In3GaAl2N6 (space group P3m1), +2.4% biaxial strain in the (0001) plane by HSE06 -> atomic volume 13.5 Å3/atom
Nb5Se4(110) [I4/m]/BaAl2Te4(100) [P4/nbm] contact by r2SCAN+rVV10 with HSE06 band edges (remark: this method failed a lab check: a barrier's change between two metals on one substrate) -> electron Schottky barrier 0.31 eV, hole Schottky barrier 1.70 eV